Ga₄Fe₃ (space group C2/m) was studied in r2SCAN, where its states at the Fermi level per eV per atom of its element (Fe 3d) equals 0.54, its states at the Fermi level per eV per atom of its element (Ga 4s) equals 0.029 and its states at the Fermi level per eV per atom of its element (Ga 4p) equals 0.16.